DFT results

| Formula | Symmetry | Method | Vibrational free energy (50 K) [meV/atom] | Vibrational free energy (100 K) [meV/atom] | Vibrational free energy (200 K) [meV/atom] | Vibrational free energy (298 K) [meV/atom] | Vibrational free energy (600 K) [meV/atom] | Vibrational free energy (1000 K) [meV/atom] |
|---|---|---|---|---|---|---|---|---|
| CaSmCuO3Cl | P4/nmm | r2SCAN meta-GGA | 49 | 47 | 35 | 13 | -92 | -290 |